Computed values

BaMg3TiN4 (space group Cm), C on N's site, site 2a at 0.62 0 0.37, in the growth that favours it most by r2SCAN with HSE06 band edges → formation energy in the +1 charge state with the Fermi level at the valence band maximum 1.55 eV, formation energy in the 0 charge state with the Fermi level at the valence band maximum 2.10 eV, formation energy in the -1 charge state with the Fermi level at the valence band maximum 3.35 eV
K3VO3S (space group P21/m), Ba on K's site, site 2e at 0.26 0.25 0.5, in the growth that favours it most by r2SCAN with HSE06 band edges (remark: further charges may be stable) → formation energy in the +1 charge state with the Fermi level at the valence band maximum -2.44 eV, formation energy in the 0 charge state with the Fermi level at the valence band maximum 0.95 eV
K₂CdO₂ (space group Pbcn), chlorine replacing oxygen, Δμ at the growth limit of lowest defect ΔH_f by r2SCAN with HSE06 band edges → formation energy in the -1 charge state with the Fermi level at the valence band maximum 5.52 eV
ordered Ga₀.₇₅Al₀.₂₅N (space group Cm), magnesium replacing gallium, 2a (0.25, 0, 0.58), allowed μ_i giving the lowest defect ΔH_f by r2SCAN with HSE06 band edges (remark: further charges may be stable) → formation energy in the 0 charge state with the Fermi level at the valence band maximum 2.00 eV, formation energy in the -1 charge state with the Fermi level at the valence band maximum 2.59 eV